DFT results

1. PdAgAl2 (space group #225): DFT (r2SCAN) energy above the ground-state hull 79 meV atom⁻¹, crystal binding energy relative to isolated atoms 3.98 eV per atom, density of states at the Fermi level 0.20 per eV per atom, bare electronic specific heat coefficient γ 1.84 mJ/(mol K²), density 7.42 g/cm³